## cubic Fe₅Si₃ (space group Im3̄m, no. 229)
r²SCAN results
site moments (Si): -0.04 μB

## trigonal LaB₁₂H₁₂ (space group P31c, no. 159)
r²SCAN results
site moments (La): 0.36 μB

## cubic Ca₃Ga₃Sn₂O₁₂ (space group Ia3̄d, no. 230)
r²SCAN results
site moments (O): 0.08 μB

## Sr2MnReO6 (space group P21/c)
r²SCAN+U results
site moments (Mn): 4.13 μB
site moments (Re): -0.36 μB